Calculated properties

crystal  space group  case  method  remark  result
CaLa3Pd8  R3m  -  r2SCAN  -  states at the Fermi level 0.45 per eV per atom
Mg4Mo2O9  C2/c  -  r²SCAN+U  -  density 4.50 g/cm³
Fe(110) on HfGeO4(001) (scheelite structure)  -  -  r²SCAN+rVV10  this method failed a lab check: a work of adhesion's change between two substrates  work of separation 2.05 J/m²; work of adhesion (at most twice the metal's surface energy) 2.05 J/m²; contact angle 106 degrees
Sc2Se3O9  P63/m  oxygen monovacancy, 12i site at (0.17, 0.75, 0.58)  HSE06  further charges may be stable  transition level above valence band (+2/+1) 1.68 eV; transition level below conduction band (+2/+1) 4.03 eV; transition level above valence band (+1/0) 2.38 eV; transition level below conduction band (+1/0) 3.34 eV